Simulation summary

r²SCAN+U run on trigonal NiSiF₆ (space group No. 163) finished: antiferromagnetic ordering temperature = 1.2 K, TMF = 1.6 K, Curie–Weiss temperature = -0.68 K, width of the magnon spectrum = 0.47 meV, spin-wave velocity vsw (maximum) = 0.20 km s⁻¹, slowest magnon speed = 0.13 km s⁻¹